Calculated properties

CrRhPd2 (P4/mmm) by r²SCAN => ε′(633 nm) -15, ε_2 at 633 nm 16
AgIn8Ga2 (Immm) by r²SCAN => ε′(633 nm) -42, ε_2 at 633 nm 18
HgAs2 (C2/m) by r2SCAN+rVV10 => ε′(633 nm) 14, ε_2 at 633 nm 11
Lu5Ge3O (P63/mcm) by r²SCAN => ε′(633 nm) 6.5, ε_2 at 633 nm 13
Cs2CdZnSb2 (Ibam) by r2SCAN+rVV10 => ε′(633 nm) 14, ε_2 at 633 nm 4.4
TiRhCu (Pnma) by r²SCAN => ε′(633 nm) 7.8, ε_2 at 633 nm 25
Nb4VSn2 (R-3m) by r²SCAN => ε′(633 nm) 5.8, ε_2 at 633 nm 27
YPd2Ge2 (P4/nmm) by r²SCAN => ε′(633 nm) -8.0, ε_2 at 633 nm 12
YSc6Te8 (Fm-3m) by r2SCAN+rVV10 => ε′(633 nm) 5.2, ε_2 at 633 nm 4.0
V4MoFe3 (Pmmm) by r²SCAN => ε′(633 nm) 4.7, ε_2 at 633 nm 24
ErNiSn (Pnma) by r²SCAN => ε′(633 nm) 1.8, ε_2 at 633 nm 16
ScGaSn (Cmcm) by r²SCAN => ε′(633 nm) -6.9, ε_2 at 633 nm 23
La2Ag2Zn3 (C2/m) by r²SCAN => ε′(633 nm) -10, ε_2 at 633 nm 15
NbCuSi (I4/mmm) by r²SCAN => ε′(633 nm) 4.2, ε_2 at 633 nm 21
CaLa3Al8 (P3m1) by r²SCAN => ε′(633 nm) -4.3, ε_2 at 633 nm 28
LaRuGe2Si (I4mm) by r²SCAN => ε′(633 nm) -0.25, ε_2 at 633 nm 26
Zr4GeP2 (Cmcm) by r²SCAN => ε′(633 nm) 1.1, ε_2 at 633 nm 15
Ni3Cu (R-3m) by r²SCAN => ε′(633 nm) -13, ε_2 at 633 nm 22
Ti2PtAuAl2 (P-6m2) by r²SCAN => ε′(633 nm) -0.08, ε_2 at 633 nm 20
EuZn5 (P6/mmm) by r²SCAN => ε′(633 nm) -1.6, ε_2 at 633 nm 23
ordered SnAs0.75P0.25 (P4/mmm) by r²SCAN => ε′(633 nm) -8.8, ε_2 at 633 nm 54
La2YZrO (P4/mmm) by r2SCAN+rVV10 => ε′(633 nm) -11, ε_2 at 633 nm 19
Y2PdSn (Amm2) by r²SCAN => ε′(633 nm) 0.92, ε_2 at 633 nm 18
Tb2Pd2Pb (P4/mbm) by r²SCAN => ε′(633 nm) 0.47, ε_2 at 633 nm 17